Formula & Symmetry & System & Method & Remark & Result \\
\hline
Mg2RuIrP2 & Ibam & - & r²SCAN & - & free-carrier plasma frequency 3.09 eV; Fermi-surface rms average of vF 4.09 ×10⁵ m/s; resistivity–mean free path product (ρλ) 22.3 ×10⁻¹⁶ Ω m²; minimum unscreened plasma frequency 2.57 eV; maximum Drude plasma frequency 3.37 eV; ρλ product along the best axis 19.4 ×10⁻¹⁶ Ω m² \\
In4Sn & C2/m & - & r²SCAN & - & DOS at EF 0.44 per eV per atom \\
cubic CrMn & Pm-3m & - & r²SCAN & - & logarithmic derivative of the magnetic moment with respect to volume 0.93; incompressibility K 83.1 GPa \\
tetragonal SrLi4Ge3 & P4/mmm & - & DFT-LDA & - & volume 19.6 Å^3/atom \\
monoclinic Sr2ZrSnO6 & P2_1/c & absolute temperature 300 K & r²SCAN & - & ω at 50% κph accumulation 65 cm⁻¹; ω at 90% κph accumulation 262 cm⁻¹ \\
orthorhombic europium(II) tetraborate & Pmn2_1 & - & r²SCAN+U & - & mean Eu spin magnetic moment including the spin polarization it induces 7 μ_B \\
tetragonal EuMnCoGe2 & I-4m2 & - & HSE & - & calculated Eg 0.00 eV \\
wurtzite CdO & P63mc & - & r²SCAN + SOC & The undoped crystal's own electrons and holes change the coefficient by 10 μV/K or more up to 10¹⁹ per cm³ at 300 K, up to 10²⁰ at 600 K and up to 10²⁰ at 900 K, and the second set's often at heavier doping and lower temperature too. Those values, of which some even have their sign reversed, hang on the gap, and on giving electrons and holes the same relaxation time. r2SCAN usually makes a gap too narrow. HSE06 gives these bands a gap of 1.10 eV & undoped a-axis Seebeck coefficient at 300 K -225 μV K⁻¹; undoped a-axis Seebeck coefficient at 600 K -127 μV K⁻¹; undoped a-axis Seebeck coefficient at 900 K -102 μV K⁻¹; intrinsic c-axis thermopower at 300 K -248 μV K⁻¹; intrinsic c-axis thermopower at 600 K -148 μV K⁻¹; intrinsic c-axis thermopower at 900 K -123 μV K⁻¹ \\